DFT results

[r2SCAN with HSE06 band edges] orthorhombic silver copper sulfide (space group Pnma), P on the S site, in the growth that favours it most: defect formation energy at mid-gap = 1.15 eV
[DFT (r2SCAN)] orthorhombic Rb2ZrH6 (space group Ama2): Bader partial charge averaged over Rb sites = 0.79 e, Bader partial charge averaged over Zr sites = 2.04 e, Bader partial charge averaged over H sites = -0.60 e
[r2SCAN+rVV10 with HSE06 band edges] BaMgBiF (space group P4/nmm), F vacancy: zero-phonon line for hole capture in charge state 0 = 1.01 eV, relaxation energy for hole capture in charge state 0 = 0.32 eV, mean energy of the phonons coupled to hole capture by a centre of charge 0 = 17 meV, lower bound on the electron–phonon coupling strength (Huang–Rhys S) for hole capture at defect charge 0 = 18.4, classical barrier for nonradiative hole capture in charge state 0 = 0.38 eV, emission peak energy for radiative hole capture in charge state 0 = 0.69 eV
[r2SCAN with HSE06 band edges] monoclinic RbZn(HSeO3)2Cl (space group P2/c), N on the O site, site 4g at 0.25 0.45 0.12: trap level Et − Ev (+/0) = 0.81 eV, trap depth Ec − Et (+/0) = 5.09 eV, trap level Et − Ev (0/−) = 1.63 eV, trap depth Ec − Et (0/−) = 4.27 eV
[DFT (r2SCAN)] tetragonal samarium arsenate (space group I4_1/a): volume per atom = 12.4 Å^3/atom
[r2SCAN+rVV10] monoclinic ZnSn2Br6 (space group C2/c): formation energy relative to the convex hull = 52 meV per atom, energy of cohesion = 2.79 eV atom⁻¹, mass density = 4.40 g/cc, DFT+SOC formation energy = -0.832 eV atom⁻¹
[DFT (r2SCAN)] HfZrRh2Sb2 (space group R3m) (remark: signs depend on the cell's orientation): SHG coefficient d33 = -62.1 pm/V, SHG coefficient d22 = 43.3 pm/V, SHG coefficient d31 = 30.5 pm/V
[hybrid DFT (HSE06)] cubic Ca3LaAs3 (space group P2_13): calculated direct band gap = 1.69 eV, calculated band gap including spin-orbit coupling = 1.60 eV
[r2SCAN+rVV10] orthorhombic Li2Mg12ScAlO16 (space group Pmmm): G = 127 GPa, elastic modulus = 303 GPa
[r2SCAN+rVV10 with HSE06 band edges] orthorhombic SrCaMgSbAs (space group Cmc2_1), missing Ca atom, in the growth that favours it most (remark: further charges may be stable): energy of formation for net charge +3 with the electron chemical potential at the VBM = 3.57 eV, energy of formation for net charge +2 with the electron chemical potential at the VBM = 3.22 eV, energy of formation for net charge +1 with the electron chemical potential at the VBM = 3.77 eV, energy of formation for net charge -1 with the electron chemical potential at the VBM = 3.60 eV, energy of formation for net charge -2 with the electron chemical potential at the VBM = 3.81 eV
[PBEsol+DMFT at 600 K] tetragonal Sr8Mo8O23 (space group I4/mmm), double counting: following, bands: pbesol, kelvin: 600: relative DMFT spectral weight of the magnetic ions at the poorer gap edge (taken as 0 for no gap or a gap set by a wide band) = 0.00 %
[hybrid DFT (HSE06)] tetragonal Y4GeTe3 (space group I4/mmm): calculated band-gap energy = 0.00 eV
[r2SCAN+rVV10] hexagonal ordered W0.75Mo0.25SeS (space group P-6m2), at 300 K: third-order force as a percentage of the second-order force for classical thermal displacements = 12, four-phonon percentage of the total scattering rate of heat-carrying phonons = 3, percentage of κ_lat carried by phonon coherences = 0.00
[DFT (r2SCAN)] rhombohedral LuTaC2 (space group R-3m): 300 K lattice-scattering resistivity in the basal plane = 25.91 micro-ohm cm, phonon-limited electrical resistivity ρc at room temperature = 21.42 micro-ohm cm, electron-phonon coupling strength λ = 0.284, mean free path le of conduction electrons at room temperature = 12.35 nm
[r2SCAN+rVV10] trigonal ordered Rb0.5K2.5Bi (space group P3m1): Bader partial charge averaged over Rb sites = 0.66 e, Bader partial charge averaged over K sites = 0.70 e, Bader partial charge averaged over Bi sites = -2.07 e
[DFT (r2SCAN)] tetragonal Mn2NiAl3 (space group P4/mmm) (remark: metallic, and in good metals electrons carry most of the heat): Pugh's ratio B/G = 1.33, P-wave velocity VP = 6.28 km/s, vt = 3.85 km/s, Debye velocity = 4.25 km/s, Debye temperature (ΘD) = 537 K, κ_min = 1.4 W/(m K)
[DFT (r2SCAN)] Cd15Zn16HfSiTe31 (space group Cm): enthalpy of formation = -0.51 eV atom⁻¹
[DFT (r2SCAN)] AgInGa2 (space group P21/m): interband ε2 at 3 eV = 10, interband ε2 at 5 eV = 2.3
[hybrid DFT (HSE06)] monoclinic Ca4Ta2O9 (space group P2_1/c), Ti on the Ta site, site 4e at 0.33 0.51 0.16: trap level Et − Ev (2+/+) = 0.86 eV, trap depth Ec − Et (2+/+) = 4.72 eV, trap level Et − Ev (+/−) = 1.43 eV, trap depth Ec − Et (+/−) = 4.15 eV, trap level Et − Ev (−/2−) = 5.20 eV, trap depth Ec − Et (−/2−) = 0.38 eV
[MACE-MPA-0 (machine-learned potential)] rhombohedral ordered PbSnSe0.5Te1.5 (space group R-3m): lowest zone-center optical phonon frequency (negative if imaginary) = 24.62 cm⁻¹
[DFT (r2SCAN)] Ba2SrHf2O7 (space group I4/mmm): electron effective mass for density of states calculations = 1.3 m_e, effective conduction band density of states (300 K) = 3.7e+19 cm⁻³, energy separation to the next conduction band = 0.03 eV, mh* = 3.6 m_e, hole density-of-states effective mass = 7.8 m_e, hole effective density of states (Nv) at room temperature = 5.5e+20 cm⁻³
[r2SCAN+rVV10] monoclinic MgMnGa4Se8 (space group C2): average self-force constant of Mg = 100 N/m, average self-force constant of Mn = 103 N/m, average self-force constant of Ga = 159 N/m, average self-force constant of Se = 130 N/m
[DFT (r2SCAN)] amorphous W-Y-Zr-Al alloy (20 at.% Y, 17 at.% Zr and 12 at.% Al, balance W) (remark: a learned potential made the glass; this method failed its lab check): thermal conductivity κ at 600 K = 8.74 W/(m K)
[TM] tetragonal Ag5Cu3 (space group P4/mmm) (remark: doubtful: it includes the strain energy of another functional's geometry): enthalpy of formation = 0.09 eV atom⁻¹
[DFT (r2SCAN)] Ag5Zn6Al (space group C2/m): Bader partial charge averaged over Ag sites = -0.30 e, Bader partial charge averaged over Zn sites = 0.09 e, Bader partial charge averaged over Al sites = 0.95 e
[DFT (r2SCAN)] rhombohedral AlTi3O6 (space group R-3): incompressibility = 195 GPa
[DFT (r2SCAN)] monoclinic Fr2RbBiF6 (space group P2_1/c): Rb 4p electron count per atom (filled states) = 6.0, DOS-weighted average of E − E_VBM over occupied Rb 4p states = -8.36 eV, Bi 6s electron count per atom (filled states) = 1.9, DOS-weighted average of E − E_VBM over occupied Bi 6s states = -7.13 eV, Bi 6p electron count per atom (filled states) = 1.0, DOS-weighted average of E − E_VBM over occupied Bi 6p states = -3.78 eV
[r2SCAN+rVV10 with HSE06 band edges] orthorhombic Ba2In5P5 (space group Pnma), O on the P site, site 4c at 0.38 0.25 0.51, in the growth that favours it most: energy of formation for net charge +1 with the electron chemical potential at the VBM = 2.05 eV, energy of formation for net charge 0 with the electron chemical potential at the VBM = 2.60 eV, energy of formation for net charge -1 with the electron chemical potential at the VBM = 2.81 eV
[hybrid DFT (HSE06)] orthorhombic Ta2Pb (space group Cmcm): calculated band-gap energy = 0.00 eV
[DFT (r2SCAN)] Sc4Mg (space group I4/m): Re(ε) at 633 nm = -4.4, imaginary part of the dielectric constant at a wavelength of 633 nm = 12
[r2SCAN+SOC] rhombohedral BaHfSe3 (space group R-3c) (remark: doubtful: it includes the strain energy of another functional's geometry): enthalpy of formation = -1.88 eV atom⁻¹
[vdW-DF-C09] trigonal Ca2IrZn6 (0001) surface (space group P-3m1), 6.0 Å film: work function φ = 3.61 eV